DFT results

Crystal	Symmetry	System	Method	Remark	Result
tetragonal BaO2	I4/mmm, no. 139	-	an estimate of Ce³⁺'s light (r2SCAN+U ΔSCF and a learned potential's force constants, scaled to measurement)	-	estimated energy of Ce³⁺'s 5d-4f emission 2.76 eV
Rh2 Te4 Zn1	Fd-3m, no. 227	temp. 300 K	r2SCAN+rVV10	-	frequency below which heat is carried in 100 nm grains (50%) 53 cm-1; frequency below which heat is carried in 100 nm grains (90%) 121 cm-1
ErAs(100)/CaS(100) interface	-	-	r2SCAN+rVV10 with HSE06 band edges	this method failed a lab check: a barrier's change between two metals on one substrate; 4f levels left out	electron barrier 0.926 eV; hole barrier 2.47 eV
LaRh3	R-3m	-	r2SCAN meta-GGA	-	plasma frequency 3.64 eV; rms Fermi velocity 3.05 ×10⁵ m/s; resistivity times mean free path 12.2 ×10⁻¹⁶ Ω m²; lowest plasma frequency 3.17 eV; highest plasma frequency 3.85 eV; resistivity times mean free path along best axis 11.4 ×10⁻¹⁶ Ω m²